Calculated properties

Within HSE06, diffusion of interstitial copper in bulk 2H-MoS2 (+1 charge state) is found to have a migration energy in the (0 0 1) plane of 0.38 eV.
Within RPA+ on HSE06's orbitals, diffusion of interstitial titanium in bixbyite Y2O3 (+2 charge state, unpaired electrons: 2) (remark: this method missed its lab check) is found to have an energy barrier for migration in three dimensions of 2.07 eV.
Sulfur-vacancy-assisted migration of sulfur-site chlorine in zinc-blende ZnS (+1 charge state) was studied in HSE06 (remark: this method missed its lab check), where its energy barrier for migration in three dimensions equals 2.78 eV.
Within r²SCAN, cadmium-vacancy-assisted migration of cadmium-site copper in CdTe (-3 charge state) (remark: The guest and the vacancy have formal charges of one sign, so they may repel, and be kept together only by the definition) is found to have a 3D migration energy barrier E_m of 1.00 eV and a highest saddle-point energy for solute jumps of 1.00 eV.
Within r²SCAN, Sb migration by the interstitial mechanism in ZrO2 (space group P21/c) (monoclinic, charge +5) (remark: r2SCAN's barrier changed by -0.31 eV from the smaller supercell to the larger, so it may not be converged in the cell's size) is found to have a migration energy along [1 0 1] of 2.33 eV and a 3D migration energy E_m (upper bound) of 2.75 eV.
Vacancy-mediated boron self-diffusion in AlB2-type NbB2 (path: the easiest) was studied in r²SCAN on a learned potential's paths, where its E_mig equals 1.47 eV.
Diffusion of interstitial arsenic in MgO (-1 charge state) was studied in r²SCAN, where its 3D migration energy barrier E_m equals 1.04 eV.
Vacancy-mediated potassium self-diffusion in rock-salt KH (-1 charge state) was studied in RPA+ on HSE06's orbitals, where its E_mig for a single NN jump of 4.00 Å equals 0.50 eV.
Within r²SCAN on a learned potential's paths, diffusion of interstitial lithium in LiTa3O8 (space group C2/c, #15) (ion charge: 1, path: the easiest) is found to have an E_mig of 0.49 eV.
Within RPA+ on r²SCAN's orbitals, diffusion of interstitial titanium in GaN (+3 charge state, unpaired electrons: 1) (remark: this method missed its lab check) is found to have a diffusion barrier in the (0 0 1) plane of 2.06 eV.
Within r²SCAN, diffusion of interstitial bromine in zinc-blende BAs (+1 charge state) is found to have a 3D migration energy barrier E_m of 1.16 eV.
Diffusion of interstitial boron in WC-type RuB (path: the easiest) was studied in r²SCAN on a learned potential's paths, where its E_mig equals 0.90 eV.
Within r²SCAN on a learned potential's paths, vacancy-mediated carbon self-diffusion in antiperovskite Fe3SnC (space group Pm-3m, #221) (path: the easiest) is found to have an E_mig of 3.36 eV.
Within HSE06, oxygen-vacancy-assisted migration of oxygen-site chlorine in β-Ga2O3 (+3 charge state) (remark: The guest and the vacancy have formal charges of one sign, so they may repel, and be kept together only by the definition; this method missed its lab check) is found to have a migration energy along the [0 1 0] direction of 1.93 eV.
Within HSE06, beryllium-vacancy-assisted migration of beryllium-site lithium in wurtzite BeO (-3 charge state) (remark: The guest and the vacancy have formal charges of one sign, so they may repel, and be kept together only by the definition) is found to have a migration energy in the (0 0 1) plane of 1.71 eV and a highest saddle-point energy for solute jumps of 0.86 eV.
Within r²SCAN, diffusion of interstitial zirconium in corundum Al2O3 (+4 charge state) (remark: 2 of the search's elastic bands or relaxations gave no result, which could hide a lower path) is found to have a 3D migration energy barrier E_m of 4.26 eV.
Within r²SCAN on a learned potential's paths, Al migration by the interstitial mechanism in purple plague (AuAl2) (space group Fm-3m) (path: the easiest) is found to have an E_mig of 1.26 eV.
Within r²SCAN, titanium-vacancy-assisted migration of titanium-site tin in hcp Ti is found to have a migration energy in the (0 0 1) plane of 0.67 eV, a highest saddle-point energy for solute jumps of 0.66 eV, a 3D migration energy E_m (upper bound) of 0.94 eV, a diffusion activation energy Q of 2.81 eV, a formation energy ΔE_f per vacancy of 2.34 eV and a solute-vacancy binding energy (positive when binding is favorable) of 0.20 eV. Experimentally, Ti (β, Im-3m) has an activation energy of diffusion of 1.3703 eV (for Sn, below about 1200 C, radioactive tracer).
Within HSE06, diffusion of interstitial tantalum in 4H-SiC (neutral, unpaired electrons: 1) (remark: this method missed its lab check) is found to have a diffusion barrier in the (0 0 1) plane of 1.96 eV.
Within r²SCAN, diffusion of interstitial gallium in bulk 2H-WS2 (+1 charge state) (remark: r2SCAN's barrier changed by -0.15 eV from the smaller supercell to the larger, so it may not be converged in the cell's size) is found to have a migration energy in the (0 0 1) plane of 1.44 eV.
Diffusion of interstitial zirconium in ZnSe (+2 charge state, unpaired electrons: 2) was studied in RPA+ on r²SCAN's orbitals (remark: The search reached its limit of time before it had tried every likely hop, so a lower path is likelier than usual; If the spin changes on the way, to 0 unpaired electrons, the barrier in r2SCAN could be as low as 0.74 eV; If the spin changes on the way, to 0 unpaired electrons, the barrier in HSE06 could be as low as 0.90 eV; this method missed its lab check), where its energy barrier for migration in three dimensions equals 1.44 eV.
Diffusion of interstitial iron in ordered ferroelectric HfZrO4 (+3 charge state, unpaired electrons: 1) was studied in RPA+ on r²SCAN's orbitals (remark: If the spin changes on the way, to 3 unpaired electrons, the barrier in r2SCAN in the smaller cell could be as low as 2.37 eV; If the spin changes on the way, to 5 unpaired electrons, the barrier in r2SCAN could be as low as 2.23 eV; If the spin changes on the way, to 5 unpaired electrons, the barrier in HSE06 could be as low as 2.06 eV; this method missed its lab check), where its migration energy along the [1 0 0] direction equals 3.34 eV.
O migration by the vacancy mechanism in In3GaO6 (space group Ia-3) (charge: -2, path: the easiest) was studied in r²SCAN on a learned potential's paths, where its E_mig equals 0.86 eV.
Within HSE06, diffusion of interstitial aluminum in tetragonal SrTiO3 (+3 charge state) (remark: this method missed its lab check) is found to have an energy barrier for migration in three dimensions of 0.41 eV.
Within HSE06 on a learned potential's paths, diffusion of interstitial strontium in scheelite SrWO4 (space group I41/a, #88) (ion charge: 2, path: the easiest) is found to have an E_mig of 0.43 eV.
Within r²SCAN, diffusion of interstitial cobalt in garnet Y3Al5O12 (+3 charge state, unpaired electrons: 4) (remark: this method missed its lab check) is found to have an energy barrier for migration in three dimensions of 0.99 eV.
Within r²SCAN on a learned potential's paths, Ba migration by the vacancy mechanism in orthorhombic Ba2SiO4 (space group Pnma) (charge: 2, path: the easiest) is found to have an E_mig of 1.64 eV.
Within HSE06, diffusion of interstitial tantalum in hexagonal BN (+2 charge state, unpaired electrons: 3) is found to have a migration energy in the (0 0 1) plane of 1.75 eV.
Silicon-vacancy-assisted migration of silicon-site nitrogen in Si (-1 charge state, unpaired electrons: 2) was studied in r²SCAN (remark: this method missed its lab check), where its energy barrier for migration in three dimensions equals 2.84 eV.
Within r²SCAN+rVV10 on a learned potential's paths, vacancy-mediated silver self-diffusion in Ag2HgSnSe4 (space group Pmn21, #31) (path: the easiest) is found to have an E_mig of 0.60 eV.
Within HSE06, Cu migration by the interstitial mechanism in YF3 (orthorhombic, charge +2, unpaired electrons: 1) (remark: this method missed its lab check) is found to have a migration energy along the [0 1 0] direction of 1.71 eV.
Germanium-vacancy-assisted migration of germanium-site yttrium in rutile GeO2 (-5 charge state) was studied in RPA+ on r²SCAN's orbitals (remark: The guest and the vacancy have formal charges of one sign, so they may repel, and be kept together only by the definition; this method missed its lab check), where its diffusion barrier in the (1 1 0) plane equals 2.65 eV.